Computed values

We ran PBEsol on ZrPtSi in P-62m, No. 189 and found that its polycrystalline shear modulus in the Voigt-Reuss-Hill approximation is 91.49 GPa, its polycrystalline Young's modulus (Hill) is 237.7 GPa, its C11 is 310.8 GPa, its C12 is 143.7 GPa, its C13 is 142.6 GPa and its C33 is 297.0 GPa.
We ran PET-MAD-S 1.6 (machine-learned potential) on Zr4MoGe3 in I4/mcm, No. 140 and found that its polycrystalline shear modulus in the Voigt-Reuss-Hill approximation is 62.07 GPa, its polycrystalline Young's modulus (Hill) is 160.0 GPa, its C11 is 238.2 GPa, its C12 is 94.71 GPa, its C13 is 57.59 GPa and its C33 is 243.0 GPa.
When Mg4PbSe5 in Imm2, No. 44 is calculated with MACE-MPA-0 (machine-learned potential), the polycrystalline shear modulus in the Voigt-Reuss-Hill approximation is 9.76 GPa, the polycrystalline Young's modulus (Hill) is 27.07 GPa and the Poisson's ratio (Hill) is 0.387.
When Ni2Co7 in Immm is calculated with PET-OMat-S (machine-learned potential), the polycrystalline shear modulus in the Voigt-Reuss-Hill approximation is 97.79 GPa, the polycrystalline Young's modulus (Hill) is 246.2 GPa, the Poisson's ratio (Hill) is 0.259, the aggregate compressional wave velocity VP is 5.767 km s⁻¹, the transverse wave speed cT in a polycrystalline solid is 3.291 km s⁻¹ and the Debye characteristic temperature from elastic data is 492.2 K.
When ordered Cd0.5Hg0.5Te in P3m1, No. 156 (1 + 1 superlattice) is calculated with r²SCAN, the polycrystalline shear modulus in the Voigt-Reuss-Hill approximation is 13.47 GPa, the polycrystalline Young's modulus (Hill) is 36.33 GPa, the Poisson's ratio (Hill) is 0.349, the aggregate compressional wave velocity VP is 2.951 km s⁻¹, the transverse wave speed cT in a polycrystalline solid is 1.423 km s⁻¹ and the Debye characteristic temperature from elastic data is 145.0 K.
When LuAuTe2 in R-3m is calculated with PET-OMat-S (machine-learned potential), the polycrystalline shear modulus in the Voigt-Reuss-Hill approximation is 7.96 GPa, the polycrystalline Young's modulus (Hill) is 22.29 GPa, the C11 is 39.66 GPa, the C12 is 19.98 GPa, the C13 is 36.68 GPa and the C33 is 140.1 GPa.
When MoWCoNi in P4/mmm, No. 123 (2 + 2 superlattice) is calculated with SevenNet-l3i5 (machine-learned potential), the polycrystalline shear modulus in the Voigt-Reuss-Hill approximation is 60.91 GPa, the polycrystalline Young's modulus (Hill) is 169.7 GPa and the Poisson's ratio (Hill) is 0.393.
When ZnHg2Se3 in P1, No. 1 is calculated with PET-OMat-S+D3(BJ) (machine-learned potential), the polycrystalline shear modulus in the Voigt-Reuss-Hill approximation is 18.65 GPa, the polycrystalline Young's modulus (Hill) is 48.91 GPa, the highest zone-center phonon frequency of the computed cell is 236.8 1/cm, the Poisson's ratio (Hill) is 0.311, the aggregate compressional wave velocity VP is 2.901 km s⁻¹ and the transverse wave speed cT in a polycrystalline solid is 1.519 km s⁻¹.
When ordered CoSi0.5Ge0.5 in P21, No. 4 is calculated with r²SCAN, the polycrystalline shear modulus in the Voigt-Reuss-Hill approximation is 106.2 GPa, the polycrystalline Young's modulus (Hill) is 272.4 GPa, the Poisson's ratio (Hill) is 0.282, the aggregate compressional wave velocity VP is 6.588 km s⁻¹, the transverse wave speed cT in a polycrystalline solid is 3.629 km s⁻¹ and the Debye characteristic temperature from elastic data is 537.4 K.
When Ta3Al2 in P4/mbm, No. 127 is calculated with EAM (force field), the polycrystalline shear modulus in the Voigt-Reuss-Hill approximation is 38.34 GPa, the polycrystalline Young's modulus (Hill) is 106.8 GPa, the C11 is 187.6 GPa, the C12 is 157.3 GPa, the C13 is 146.2 GPa and the C33 is 220.2 GPa.
We ran PBEsol on Ga4Al2N3P3 in C222, No. 21 and found that its polycrystalline shear modulus in the Voigt-Reuss-Hill approximation is 64.55 GPa, its polycrystalline Young's modulus (Hill) is 164.2 GPa, its Poisson's ratio (Hill) is 0.272, its Vickers hardness HV from an empirical formula is 9.747 GPa, its aggregate compressional wave velocity VP is 6.952 km s⁻¹ and its transverse wave speed cT in a polycrystalline solid is 3.891 km s⁻¹.
When RbKSeS in P3m1, No. 156 is calculated with PBEsol, the polycrystalline shear modulus in the Voigt-Reuss-Hill approximation is 9.38 GPa, the polycrystalline Young's modulus (Hill) is 23.73 GPa, the C11 is 35.28 GPa, the C12 is 18.10 GPa and the C13 is 7.77 GPa.
We ran PBEsol+D3 on CsLiTeBr6 in P312 and found that its polycrystalline shear modulus in the Voigt-Reuss-Hill approximation is 3.49 GPa, its polycrystalline Young's modulus (Hill) is 9.67 GPa, its C11 is 21.91 GPa, its C12 is 10.34 GPa, its C13 is 12.07 GPa and its C33 is 15.67 GPa.
We ran PET-OMat-S (machine-learned potential) on MgScZn in P-62m, No. 189 and found that its polycrystalline shear modulus in the Voigt-Reuss-Hill approximation is 30.57 GPa, its polycrystalline Young's modulus (Hill) is 78.36 GPa, its C11 is 101.7 GPa, its C12 is 25.92 GPa, its C13 is 54.48 GPa and its C33 is 66.29 GPa.
When Hf5Ni3 in P4/mmm is calculated with PET-OMat-S (machine-learned potential), the polycrystalline shear modulus in the Voigt-Reuss-Hill approximation is 43.54 GPa, the polycrystalline Young's modulus (Hill) is 117.5 GPa, the C11 is 191.3 GPa, the C12 is 90.73 GPa, the C13 is 109.0 GPa and the C33 is 166.0 GPa.
When orthorhombic TiNiSi in Pnma is calculated with PET-OMAD-S (machine-learned potential), the polycrystalline shear modulus in the Voigt-Reuss-Hill approximation is 104.1 GPa, the polycrystalline Young's modulus (Hill) is 260.0 GPa, the Poisson's ratio (Hill) is 0.248, the aggregate compressional wave velocity VP is 7.312 km s⁻¹, the transverse wave speed cT in a polycrystalline solid is 4.230 km s⁻¹ and the Debye characteristic temperature from elastic data is 597.5 K.